First-principles data

| Formula | Space group | System | Method | Remark | Result | expt. |
|---|---|---|---|---|---|---|
| TcH3C2O2Cl2 | P-1 | - | r2SCAN+rVV10 | - | high-frequency edge of the phonon DOS 3159 1/cm; zone-center wavenumber νLO of the highest longitudinal mode 3159 1/cm; phonon band center 826 1/cm; Debye temperature from the mean lattice vibrational frequency 1585 K; widest gap in the phonon density of states 1522 1/cm; vibrational energy at 0 K 153.6 meV/atom | - |
| zinc-blende CoN | - | - | DFT-r2SCAN | - | net magnetic moment μ 0.00 μB per atom | - |
| PuGdH2I4 | #187 | - | r2SCAN+rVV10 | - | electron DOS mass mde 5.5 m_e; conduction band effective density of states Nc at 300 K 3.3e+20 cm⁻³; separation between the lowest conduction band and the next one of the same spin 0.13 eV; valence-band density-of-states effective mass 19 m_e; effective density of states in the valence band at 300 K 2.1e+21 cm⁻³; energy offset ΔE to the next same-spin valence band 0.14 eV | - |
| NaSi2BO6 | #15 | - | DFT-r2SCAN | - | energy spacing of the two uppermost valence bands 0.14 eV | - |
| MoTa7 | #166 | - | EAM (force field) | without LO-TO splitting | highest-frequency Γ mode without LO–TO splitting 181 1/cm | - |
| spinel TiS2 | - | - | DFT-r2SCAN | - | lattice parameter a 9.810 Å; density 3.152 g/cm³; average nearest-neighbor distance 2.428 Å | TiS2 (C6, P-3m1): density 3.27 g/cm³ |
| CuSb3P6O24 | #146 | evaluated at temperature T = 300 K | DFT-r2SCAN | - | κph 1.8 W m⁻¹ K⁻¹; isotopically pure lattice thermal conductivity 1.8 W m⁻¹ K⁻¹; phonon thermal conductivity for a grain size of 100 nm 1.6 W m⁻¹ K⁻¹; lattice heat diffusivity 0.88 mm²/s; CV 2.07 MJ/(m³ K); mode-heat-capacity-weighted average anharmonic linewidth as a percentage of frequency 2.3 | - |
| Np3YLi4S8 | #166 | - | DFT-r2SCAN | - | magnitude of the Np spin magnetic moment with spin-orbit coupling 3.48 μB; total spin magnetic moment with spin-orbit coupling 11.62 μB per formula unit | - |
| Y2MnSe4 | Fd-3m | - | r2SCAN+rVV10 and PBEsol+U | - | frequency of the strongest IR mode 156 1/cm; integrated molar absorption coefficient of the strongest IR band 1188 km/mol; total infrared intensity 2148 km/mol; highest polar LO phonon frequency 249 1/cm | - |
| bixbyite In2O3 | - | germanium–fluorine complex (Ge_In–F_i) | DFT-r2SCAN | Ge_In–F_i can rearrange into a lower defect; F_i can rearrange into a lower defect | E_bind for (Ge_In–F_i)^{+1} from Ge_In^{+1} + F_i^{0} (positive = bound) 0.34 eV; E_bind for (Ge_In–F_i)^{0} from Ge_In^{+1} + F_i^{-1} (positive = bound) 0.62 eV | - |
| InGeF7 | #4 | - | DFT-r2SCAN | - | formation energy relative to the convex hull 0.0 meV/atom; E_coh per atom 4.07 eV atom⁻¹; density 4.84 g/cm³ | - |
| TmTl2RbCl6 | #148 | - | r2SCAN+rVV10 | - | energy spacing of the two uppermost valence bands 0.15 eV | - |
| Ga2FeMn | #123 | - | MS-PBEl | - | DOS near EF (about ±0.4 eV) 0.482 states/eV per atom; electron spin polarization in an energy window around EF -34.27 %; largest on-site spin moment 2.760 μB | - |
| CeNi2Sn2 | P4/nmm | (112) surface | DFT-r2SCAN | - | E_surf 1.17 J m⁻² | - |
| claudetite (As2O3) | - | evaluated at temperature T = 300 K | r2SCAN+rVV10 | - | κph 2.0 W m⁻¹ K⁻¹; isotopically pure lattice thermal conductivity 2.0 W m⁻¹ K⁻¹; phonon thermal conductivity for a grain size of 100 nm 1.7 W m⁻¹ K⁻¹; lattice heat diffusivity 0.95 mm²/s; CV 2.06 MJ/(m³ K); mode-heat-capacity-weighted average anharmonic linewidth as a percentage of frequency 3.1 | - |
| CdBeTe2 | Cm | electrons | HSE06 + spin-orbit coupling | - | absolute Seebeck coefficient S(T = 300 K) at doping level N = 1e+18 cm⁻³ -375 uV/K; absolute Seebeck coefficient S(T = 300 K) at doping level N = 1e+19 cm⁻³ -237 uV/K; absolute Seebeck coefficient S(T = 300 K) at doping level N = 1e+20 cm⁻³ -142 uV/K; absolute Seebeck coefficient S(T = 300 K) at doping level N = 1e+21 cm⁻³ -51 uV/K | - |
| VBa2Se4 | #11 | - | r2SCAN+rVV10 | - | square root of the a-axis mean-square displacement of Ba at 298 K 0.127 Å; rms displacement u_rms of Ba along [010] at T = 298 K 0.130 Å; rms thermal displacement of Ba atoms parallel to c at 298 K 0.108 Å; square root of the a-axis mean-square displacement of V at 298 K 0.108 Å; rms displacement u_rms of V along [010] at T = 298 K 0.112 Å; rms thermal displacement of V atoms parallel to c at 298 K 0.104 Å | - |
| Tl6Te3S | C2/m | - | r2SCAN+rVV10 | - | N_6s(EF) of Tl in states/(eV·Tl atom) 0.006; N_6p(EF) of Tl in states/(eV·Tl atom) 0.016; N_5s(EF) of Te in states/(eV·Te atom) 0.002; N_5p(EF) of Te in states/(eV·Te atom) 0.046; N_3p(EF) of S in states/(eV·S atom) 0.010 | - |
| CdNi4Gd | #216 | - | DFT-r2SCAN | - | volume per atom 14.3 A^3/atom | - |
| crystalline Ti3Ir on amorphous HfSiO4 | - | - | DFT-r2SCAN | a learned potential made the glass | Φm of the separated electrode 3.781 eV; unrelaxed work of adhesion 3.754 J m⁻² | - |
| Rh5Zr2As | #55 | - | DFT-r2SCAN | - | avg. Bader charge (Zr) 1.75 e; avg. Bader charge (Rh) -0.67 e; avg. Bader charge (As) -0.17 e | - |
| Ba3Y2WO9 | P-3m1 | (10-10) surface, ending in half a plane of O over BaY | DFT-r2SCAN | - | O surface-atom displacement along the outward normal, referenced to the slab center 0.33 Å | - |
| ordered W0.5Mo0.5S2 | #164 | tungsten-site ytterbium (Yb_W), at the defect's most favorable μ limit | r2SCAN+rVV10 with HSE06 band edges | further charges may be stable | defect formation energy at mid-gap 3.61 eV | - |
| CrCuTeO6 | #102 | - | DFT-r2SCAN | - | density 6.07 g/cm³; E_hull (compound itself excluded from the hull) 20 meV/atom; E_coh per atom 4.31 eV atom⁻¹ | - |
| TaPtCuO6 | #102 | - | r2SCAN+U | - | magnitude of the Cu spin magnetic moment with spin-orbit coupling 0.87 μB; magnitude of the Pt spin magnetic moment with spin-orbit coupling 0.17 μB; magnitude of the O spin magnetic moment with spin-orbit coupling 0.13 μB; total spin magnetic moment with spin-orbit coupling 1.89 μB per formula unit | - |
| Mg2CdTe3 | Cc | (010) surface, ending in MgCdTe2 over Mg2Te2 | r2SCAN+rVV10 | - | E_surf 0.43 J m⁻² | - |
| AlZnTi | #187 | - | HSEsol | - | volume per atom 15.0 A^3/atom | - |
| CeSrS2F | #129 | - | DFT-HSE06 | - | calculated electronic band gap 1.12 eV | - |
| Ti4Al5 | I4/mmm | - | SevenNet-0 (machine-learned potential) | - | volume per atom 15.9 A^3/atom | - |
| H2MnAsO5 | C2/c | neutral Mn vacancy, 36-atom cell | DFT-PBEsol | not the ground state | mean outward NN displacement Δr around the defect 0.086 Å; greatest distance moved by any host atom 0.744 Å | - |
| antiperovskite ZnMn3N | #221 | - | DFT-r2SCAN | - | magnitude of e²qQ/h at the Zn site 0.895 MHz; highest pure quadrupole resonance frequency of zinc 0.269 MHz; Vzz at the N nucleus 1.09 ×10²¹ V/m²; EFG asymmetry (N) 0.00; magnitude of e²qQ/h at the N site 0.537 MHz; highest pure quadrupole resonance frequency of nitrogen 0.403 MHz | - |
| ZnCa2SrSe4 | #63 | - | DFT-HSE06 | - | calculated electronic band gap 2.71 eV | - |